Q: What does SevenNet-l3i5 (machine-learned potential) give for Nb2AlW12 (space group I4/m, No. 87)?
A: The unit cell volume (Z = 2) is 489.7 Å³.

Q: What does r2SCAN give for Hf4C2Sb (space group Cmcm, No. 63)?
A: The unit cell volume (28 atoms) is 463.4 Å³.

Task: estimate the PBEsol result for In4PAs3 (space group I-42m, No. 121).
Answer: unit cell volume 440.2 Å³, number of formula units Z 2 and volume per atom 27.51 Å³

Task: estimate the PBEsol result for Co2PtPd (space group P4/nmm, No. 129).
Answer: unit cell volume 102.2 Å³ and number of formula units Z 2

Task: estimate the BLYP result for 3R β-CuCNS (space group R3m, No. 160).
Answer: unit cell volume (hexagonal axes) 224.1 Å³ and number of formula units Z 3

Task: estimate the HSE06 result for Rb2CsRhF6 (space group Fm-3m, No. 225).
Answer: unit cell volume 845.8 Å³ and number of formula units Z 4

Task: estimate the r2SCAN result for In3AlP2Sb2 (space group Amm2).
Answer: unit cell volume (16 atoms) 459.6 Å³

Q: What does r2SCAN+D4 give for La5Ge2Se2 (space group P-3m1, No. 164)?
A: The unit cell volume (Z = 1) is 287.6 Å³ and the volume per atom is 31.95 Å³.

Q: What does r2SCAN give for BiInTeO6 (space group P-31c, No. 163)?
A: The unit cell volume is 248.4 Å³ and the number of atoms in the cell is 18.

Q: What does PBEsol give for Ta2NbMo8 (space group C2/m, No. 12)?
A: The unit cell volume (Z = 2) is 349.1 Å³.

Task: estimate the MS0 result for Pt2CoAl3 (space group P4/mmm, No. 123).
Answer: unit cell volume (Z = 1) 78.93 Å³

Q: What does PBEsol give for Sn3Ge3Si2 (space group R3m, No. 160)?
A: The unit cell volume (hexagonal axes) is 630.0 Å³ and the number of formula units Z is 3.